Simulation summary

When BiP8Cl3 [Cm] is calculated with r2SCAN+rVV10, the mean atomic volume is 26.2 Å3/atom.
When GaBAsSb [R3m] (+2.4% biaxial strain in the (0001) plane) is calculated with LDA, the mean atomic volume is 20.6 Å3/atom.
When Ce1 Co1 P1 [P6_3/mmc] is calculated with r2SCAN, the mean atomic volume is 17.4 Å3/atom.
When O3 Sc1 Ti1 [Pnma] is calculated with r2SCAN+U, the mean atomic volume is 10.7 Å3/atom.